Computed values

Sn6CuTe2 [P-62m] by r2SCAN meta-GGA → cell volume V (Z = 1) 247.5 Å³
Si4Ge3Sn [P3m1] by GFN1-xTB (tight binding) → cell volume V 191.0 Å³, number of atoms in the cell 8
PtPdSe2S2 [P21/c] by PET-MAD-S 1.6 (machine-learned potential) (remark: doubtful: it relaxed to a cell whose proportions differ from the given one's by over 8%) → cell volume V (12 atoms) 270.7 Å³
Cr [Im-3m] by BLYP → cell volume V (2 atoms) 23.83 Å³, volume per atom 11.91 Å³